We ran SCAN on PtS (P42/mmc) and found that its formation energy is -0.58 eV/atom. Measurements on PtS (P42/mmc) find a formation enthalpy of -19.7 kcal/mol (298 K).
We ran r2SCAN+rVV10 on the AlB2-type YSi<sub>2</sub>(10-11)/Na<sub>2</sub>PtO<sub>2</sub>(001) interface and found that its shortest distance across is 1.76 Å and its interface dipole is 2.29 eV.
When huntite-type TbCr<sub>3</sub>(BO<sub>3</sub>)<sub>4</sub> is calculated with r2SCAN+U, the electron mass (in the ab plane) is 3.8 m_e and the electron mass (along c) is 5.1 m_e.
When ZrV2S5 (C2) is calculated with r2SCAN+rVV10, the magnetic moment is 0.00 μB/atom.
We ran r2SCAN meta-GGA on scheelite-type RbReO<sub>4</sub> and found that its hole mass (in the ab plane) is 9.2 m_e and its hole mass (along c) is 14 m_e.
When La<sub>6</sub>Bi<sub>2</sub>Sb<sub>3</sub>Te (No. 12) is calculated with r2SCAN+rVV10, the shear modulus is 32.5 GPa, the Young's modulus is 82.0 GPa, the Poisson ratio is 0.26, the density is 6.87 g/cm³, the hydrostatic bulk modulus is 56.9 GPa and the universal anisotropy index is 1.7.
We ran r2SCAN+rVV10 on Sb8Se9S3 (P-1) and found that its shear modulus is 13.9 GPa, its Young's modulus is 35.4 GPa, its Poisson ratio is 0.28, its density is 5.44 g/cm³, its hydrostatic bulk modulus is 23.7 GPa and its universal anisotropy index is 2.0.
When Pd<sub>5</sub>Cu<sub>4</sub> (No. 139) (biaxial ε<sub>∥</sub> = +1%, (100) plane) is calculated with HSE06 hybrid DFT, the volume is 13.9 Å³/atom.